When HfPtZn$_2$ in Cmcm is calculated with DFT (r2SCAN), the shortest Zn–Zn distance is 2.44 Å, the closest Pt–Zn contact distance is 2.54 Å and the closest Hf–Pt contact distance is 2.75 Å.

When ordered Rb$_{0.5}$K$_{0.5}$C in Pnma is calculated with DFT (r2SCAN), the shortest C–C distance is 1.26 Å, the closest K–C contact distance is 2.95 Å and the closest Rb–C contact distance is 3.20 Å.